Compound; Symmetry; Method; Remark; Result
Sr2GaSn2; C2/m; r²SCAN; -; conventional cell volume (Z = 4) 607.4 Å³
BaPd2Al; Pmmn; r²SCAN; -; unit cell volume (Z = 2) 191.1 Å³
YScAg2; P4/mmm; r²SCAN; -; "unit cell volume 87.40 Å³; number of formula units Z 1; volume per atom 21.85 Å³"
SrN; C2/m; r²SCAN; -; unit cell volume (16 atoms) 344.1 Å³
Sr2Al3Ge; P-6m2; r²SCAN; -; unit-cell volume (6 atoms) 161.6 Å³
CaPt2Au4; I4/mmm; HSE; -; "volume of the conventional unit cell 260.9 Å³; number of formula units Z 2"
RbNb3O8; Cmcm; r²SCAN+rVV10; -; volume of the conventional unit cell (Z = 4) 741.6 Å³
YScMn2O6; P-3m1; PET-OMat-S (machine-learned potential); -; conventional cell volume (Z = 1) 122.2 Å³
ordered In0.2Al0.8N; R3m; r²SCAN; -; volume of the conventional unit cell (hexagonal axes, 30 atoms) 341.7 Å³
NiCuAl4; P3m1; PET-OMat-S (machine-learned potential); -; "volume of the conventional unit cell 84.97 Å³; number of formula units Z 1; volume per atom 14.16 Å³"
NiBiTe; Pmn21; SevenNet-0 (machine-learned potential); -; unit cell volume (Z = 2) 141.1 Å³
BaCeN2; R-3m; r²SCAN; -; unit cell volume (hexagonal axes, Z = 3) 224.6 Å³
Sr3Mg2Ag2P4; P-3m1; GGA-PBEsol; -; "unit cell volume 249.7 Å³; number of atoms in the cell 11"
NaFeF3; Cmcm; MACE-MPA-0 (machine-learned potential); doubtful: it relaxed to a cell whose proportions differ from the given one's by over 8%; unit cell volume (Z = 4) 255.7 Å³
Mg2Zn2HF7; Cm; PET-MAD-S 1.6 (machine-learned potential); -; "conventional cell volume (Z = 2) 262.8 Å³; volume per atom 10.95 Å³"
ordered InSbTe2.5Se0.5; Pm; rVV10; -; unit cell volume (10 atoms) 322.5 Å³